Calculated properties

Q: What does DFT (PBEsol) give for Zr2PdCu2 in I4/mmm?
A: The volume is 16 Å³ per atom.

Q: What does DFT (r2SCAN) give for the Ga 2p photoelectron line of AuGa2 in Fm-3m (reference: gallium, in space group 64)?
A: The binding energy from the Fermi level is 1116.67 eV, the binding energy shift is 0.27 eV, the initial state part of the shift is 0.09 eV and the screening part of the shift is 0.18 eV.

Q: What does DFT (r2SCAN) give for Ce2SbON in I-4m2?
A: The shear modulus is 36.9 GPa, the Young's modulus is 96.2 GPa, the Poisson ratio is 0.30, the density is 7.14 g/cm³, the hydrostatic bulk modulus is 79.4 GPa and the universal anisotropy index is 1.6.

Q: What does DFT (r2SCAN) give for CaMg3Zn3 in P21/m?
A: The absorption of a small sphere in water (400 to 700 nm) is 13 μm²/μm³ and the absorption of a small sphere in water (700 to 1350 nm) is 3.4 μm²/μm³.

Task: estimate the r²SCAN+rVV10 result for Y3MnTe in P21/m.
Answer: elastic constant (C46) -0.4 GPa

Task: estimate the DFT (LDA) result for Mg3HgS4 in P-43m (-1.5% uniaxial strain along [001]).
Answer: energy relative to the unstrained cell 0.455 meV/atom and uniaxial stress, positive in tension -0.386 GPa

Task: estimate the r²SCAN+rVV10 result for ZnSnSbAs in Cc (at 300 K).
Answer: lattice thermal conductivity (a) 12 W/(m K), lattice thermal conductivity (b) 11 W/(m K) and lattice thermal conductivity (c) 12 W/(m K)

Task: estimate the r²SCAN+rVV10 result for C10H12ClN3O in P-1.
Answer: elastic constant (C24) -3.7 GPa, elastic constant (C25) 0.0 GPa, elastic constant (C26) -3.6 GPa, elastic constant (C34) -5.0 GPa, elastic constant (C35) -8.6 GPa and elastic constant (C36) 1.4 GPa

Q: What does r²SCAN, of the electrons alone, at long wavelengths give for Sr2Sb2O7 weberite?
A: The birefringence is 0.015 and the refractive index is 1.922.

Task: estimate the DFT (r2SCAN) result for BaMg3Zn in P63/mmc.
Answer: interband ε2 (0.5 eV) 57, interband ε2 (0.75 eV) 49, interband ε2 (1 eV) 31, interband ε2 (1.25 eV) 24, interband ε2 (1.5 eV) 19 and interband ε2 (2 eV) 17

Q: What does r²SCAN + spin-orbit coupling give for Sr4BiI5 in C2/m?
A: The valence spin splitting is 0.00 meV, the valence spin splitting coefficient α is 0.00 eV Å, the conduction spin splitting is 0.00 meV and the conduction spin splitting coefficient α is 0.00 eV Å.

Q: What does DFT (r2SCAN) give for Co2Sn3 in P63/mmc?
A: The unscreened plasma energy of free electrons is 3.94 eV, the least unscreened plasma energy over polarisations is 1.35 eV, the lowest plasmon is 15.27 eV, the sunlight absorbed by an opaque piece is 42 %, the daylight through a 10 nm film is 20 % and the width of hyperbolic range is 0.14 eV.

Task: estimate the DFT (r2SCAN) result for Pd3Te in I-4.
Answer: field gradient Vzz (Te) 3.56 ×10²¹ V/m² and field gradient's asymmetry (Te) 0.87

Task: estimate the DFT (r2SCAN) result for gamma-TiAl in P4/mmm.
Answer: mean Bader basin volume (Ti) 12.9 Å³ and mean Bader basin volume (Al) 19.2 Å³

Task: estimate the r²SCAN0 result for K2CuNbS4 in Fddd (on the r2SCAN+rVV10 structure).
Answer: theoretical band gap 3.9 eV

Q: What does r²SCAN+U give for K3U2ZrO9 in P3m1?
A: The vibrational free energy (50 K) is 49 meV/atom, the vibrational free energy (100 K) is 46 meV/atom, the vibrational free energy (200 K) is 33 meV/atom, the vibrational free energy (298 K) is 10 meV/atom, the vibrational free energy (600 K) is -98 meV/atom and the vibrational free energy (1000 K) is -299 meV/atom.